Calculated properties

- Be$_{3}$SrO$_{4}$ [P$\bar{6}$2c], electron transport: r²SCAN with spin–orbit coupling maximum PF/τ at 900 K with a Seebeck coefficient of at least 100 μV/K in magnitude 14 ×10¹⁰ W/(m K² s)
- AlGaCaSe$_{4}$ [P4/nbm], hole carriers: r²SCAN with spin–orbit coupling peak thermoelectric power factor per relaxation time at 300 K 15 ×10¹⁰ W/(m K² s), peak thermoelectric power factor per relaxation time at 600 K 31 ×10¹⁰ W/(m K² s), peak thermoelectric power factor per relaxation time at 900 K 43 ×10¹⁰ W/(m K² s)
- Ni$_{2}$MgH$_{3}$ [Cmce], hole carriers: r²SCAN with spin–orbit coupling (remark: The undoped crystal's own electrons and holes change the coefficient by 10 μV/K or more up to 10²⁰ per cm³ at 300 K, up to 10²¹ at 600 K and up to 10²¹ at 900 K, and the second set's often at heavier doping and lower temperature too. Those values hang on the overlap, and on giving electrons and holes the same relaxation time. r2SCAN can close a real gap) peak thermoelectric power factor per relaxation time at 300 K 0.0065 ×10¹⁰ W/(m K² s), peak thermoelectric power factor per relaxation time at 600 K 0.087 ×10¹⁰ W/(m K² s), peak thermoelectric power factor per relaxation time at 900 K 0.14 ×10¹⁰ W/(m K² s)
- BiSr$_{2}$ [I4/mmm], hole carriers: r²SCAN with spin–orbit coupling (remark: The undoped crystal's own electrons and holes change the coefficient by 10 μV/K or more up to 10²⁰ per cm³ at 300 K, up to 10²¹ at 600 K and up to 10²¹ at 900 K, and the second set's often at heavier doping and lower temperature too. Those values, of which some even have their sign reversed, hang on the overlap, and on giving electrons and holes the same relaxation time. r2SCAN can close a real gap. HSE06 gives these bands no gap) peak thermoelectric power factor per relaxation time at 600 K 1.7 ×10¹⁰ W/(m K² s), peak thermoelectric power factor per relaxation time at 900 K 0.83 ×10¹⁰ W/(m K² s)
- YSbS$_{3}$ [P2$_{1}$/m], electron transport: r²SCAN with spin–orbit coupling (remark: The undoped crystal's own electrons and holes change the coefficient by 10 μV/K or more up to 10¹⁸ per cm³ at 900 K, and the second set's often at heavier doping and lower temperature too. Those values hang on the gap, and on giving electrons and holes the same relaxation time. r2SCAN usually makes a gap too narrow. HSE06 gives these bands a gap of 1.36 eV) peak thermoelectric power factor per relaxation time at 300 K 13 ×10¹⁰ W/(m K² s), peak thermoelectric power factor per relaxation time at 600 K 24 ×10¹⁰ W/(m K² s), peak thermoelectric power factor per relaxation time at 900 K 31 ×10¹⁰ W/(m K² s)
- BaSrOTe [P4/nmm], electrons: HSE06 with spin–orbit coupling peak thermoelectric power factor per relaxation time at 300 K 3.3 ×10¹⁰ W/(m K² s), peak thermoelectric power factor per relaxation time at 600 K 8.9 ×10¹⁰ W/(m K² s), peak thermoelectric power factor per relaxation time at 900 K 15 ×10¹⁰ W/(m K² s)
- Al$_{5}$AgSe$_{8}$ [P$\bar{4}$2m], electron transport: HSE06 with spin–orbit coupling peak thermoelectric power factor per relaxation time at 300 K 7.8 ×10¹⁰ W/(m K² s), peak thermoelectric power factor per relaxation time at 600 K 28 ×10¹⁰ W/(m K² s), peak thermoelectric power factor per relaxation time at 900 K 54 ×10¹⁰ W/(m K² s)
- KRbS [Pnma], hole carriers: HSE06 with spin–orbit coupling peak thermoelectric power factor per relaxation time at 900 K 11 ×10¹⁰ W/(m K² s)